DFT results

r²SCAN predicts that KNa2Au3Sb2 [R-3m] has a cell volume V (hexagonal axes) of 636.7 Å³, a number of formula units Z of 3 and a volume per atom of 26.53 Å³.

PBEsol predicts that NiAg2In4 [R-3m, rhombohedral] has a cell volume V (hexagonal axes) of 444.5 Å³ and a number of atoms in the cell of 21.

r²SCAN gives α-strontium disilicide a cell volume V (Z = 4) of 280.2 Å³ and a volume per atom of 23.35 Å³.

r²SCAN gives BaPdPb3 [I4mm, tetragonal] a cell volume V of 300.6 Å³, a number of atoms in the cell of 10 and a volume per atom of 30.06 Å³.

PBEsol predicts that tantalum(IV) iodide (TaI4) [P4/mcc, tetragonal] has a cell volume V (10 atoms) of 440.6 Å³ and a volume per atom of 44.06 Å³.

r²SCAN gives barium zirconium oxide (BaZrO3) [I4/mcm, tetragonal] a cell volume V of 297.6 Å³, a number of atoms in the cell of 20 and a volume per atom of 14.88 Å³.

r2SCAN+rVV10 gives ZrGeTe3 [Pnma, orthorhombic] a cell volume V of 638.0 Å³, a number of atoms in the cell of 20 and a volume per atom of 31.90 Å³.

r²SCAN gives Ba2AgAu6 [Cmcm, orthorhombic] a cell volume V (Z = 4) of 824.0 Å³.

MACE-MPA-0 (machine-learned potential) gives YGaN2 [P3m1] a cell volume V of 61.36 Å³, a number of atoms in the cell of 4 and a volume per atom of 15.34 Å³.

r²SCAN predicts that LiTi4Ta14Re16Bi4 [P4/mmm, tetragonal] has a cell volume V (Z = 1) of 693.4 Å³.

r²SCAN predicts that Ir2Se2IBr [Pmc21, orthorhombic] has a cell volume V of 304.7 Å³, a number of formula units Z of 2 and a volume per atom of 25.39 Å³.

rev-vdW-DF2 gives boron nitride (BN) [Fmm2, orthorhombic] a cell volume V of 71.58 Å³ and a number of formula units Z of 4.

r2SCAN+U+rVV10 gives Tb2MnSbO7 [Imma, orthorhombic] a cell volume V (Z = 4) of 534.6 Å³ and a volume per atom of 12.15 Å³.

r2SCAN+U predicts that FeSnF6 [C2/m, monoclinic] has a cell volume V (16 atoms) of 250.7 Å³ and a volume per atom of 15.67 Å³.

PET-OMAD-S (machine-learned potential) predicts that rhombohedral tetraaluminium tricarbide has a cell volume V (hexagonal axes, 21 atoms) of 241.2 Å³.

r²SCAN gives W2O3(BO3)2 [Pc, monoclinic] a cell volume V (52 atoms) of 769.1 Å³.

r2SCAN+rVV10 predicts that Th(HPO3)2 [P-3m1] has a cell volume V (11 atoms) of 154.1 Å³.

OFR2 predicts that BeZnSe2 [P3m1, trigonal] has a cell volume V (Z = 1) of 78.85 Å³.

r²SCAN gives Hf2V2C3 [R-3m, rhombohedral] a cell volume V (hexagonal axes) of 250.5 Å³ and a number of atoms in the cell of 21.

PBEsol predicts that Ba2SnIn [Cm] has a cell volume V of 355.4 Å³ and a number of formula units Z of 2.

r2SCAN+U gives MnAlSiO5 [Pnma, orthorhombic] a cell volume V (Z = 4) of 366.1 Å³.

r²SCAN predicts that HfBi2Sb [Cmc21] has a cell volume V of 429.4 Å³, a number of atoms in the cell of 16 and a volume per atom of 26.84 Å³.

MACE-MPA-0 (machine-learned potential) gives Hg3SeTe2 [P3m1, trigonal] a cell volume V (Z = 1) of 210.6 Å³.

SevenNet-0 (machine-learned potential) gives zinc tin trioxide (ZnSnO3) [R32, rhombohedral] a cell volume V (hexagonal axes, Z = 6) of 356.9 Å³ and a volume per atom of 11.90 Å³.

r2SCAN+rVV10 predicts that CsCl-type LuRh has a cell volume V of 36.52 Å³ and a number of formula units Z of 1.

rVV10 gives WV2SnS8 [P2/m, monoclinic] a cell volume V (Z = 1) of 236.9 Å³.

PBEsol predicts that cubic caesium germanium bromide [Pm-3m, cubic] has a cell volume V (Z = 1) of 163.0 Å³.

r2SCAN+D3 gives β-iron disilicide a cell volume V of 577.9 Å³, a number of atoms in the cell of 48 and a volume per atom of 12.04 Å³.

MACE-MPA-0 (machine-learned potential) predicts that Cd2Hg2S3Te [P3m1] has a cell volume V of 234.0 Å³ and a number of atoms in the cell of 8.

r²SCAN gives ordered VRhAs0.75P0.25 [Pm, monoclinic] a cell volume V (12 atoms) of 168.6 Å³.

r2SCAN+rVV10 predicts that ZrMo3Se2Te6 [P3m1, trigonal] has a cell volume V (Z = 1) of 308.1 Å³.

PBE gives GaAlAsSb [R3m] a cell volume V (hexagonal axes) of 320.5 Å³ and a number of formula units Z of 3.